First-principles data

beta-tungsten hexachloride by r²SCAN+rVV10 → theoretical lowest direct bandgap including spin-orbit interaction 1.60 eV
tetragonal ordered Cs2Te0.8S0.2 (space group I4/m, No. 87) by r²SCAN+rVV10 → theoretical lowest direct bandgap including spin-orbit interaction 2.06 eV
orthorhombic F6 In1 Sr1 Tl1 (space group Imma, No. 74) by r²SCAN → theoretical lowest direct bandgap including spin-orbit interaction 5.01 eV
hexagonal K3 Rb1 Sb2 Zn1 (space group P63/mmc, No. 194) by r²SCAN+rVV10 → theoretical lowest direct bandgap including spin-orbit interaction 1.26 eV
monoclinic B2 O7 Rb2 U1 (space group C2/c, No. 15) by r²SCAN → theoretical lowest direct bandgap including spin-orbit interaction 2.36 eV
Na2TlNbSe4 (space group Fmm2) by r²SCAN+rVV10 → theoretical lowest direct bandgap including spin-orbit interaction 1.64 eV
triclinic Br4 Hg2 In1 Na1 (space group P1, No. 1) by r²SCAN+rVV10 → theoretical lowest direct bandgap including spin-orbit interaction 2.53 eV
orthorhombic Cl7 Cs1 K2 Sn2 (space group Imm2, No. 44) by r²SCAN+rVV10 → theoretical lowest direct bandgap including spin-orbit interaction 2.31 eV